PBEsol run on hexagonal GaN finished: unit cell volume (4 atoms) = 47.35 Å³
PET-OMat-S (machine-learned potential) run on Y2Fe2O5 (No. 84) finished: unit cell volume (Z = 2) = 230.9 Å³
r²SCAN run on Ca2AlTaO6 (No. 14) finished: unit cell volume = 221.2 Å³, number of atoms in the cell = 20, volume per atom = 11.06 Å³
PBEsol+D3 run on MgCd4S2Se3 (No. 160) finished: unit cell volume (hexagonal axes) = 781.9 Å³, number of formula units Z = 3, volume per atom = 26.06 Å³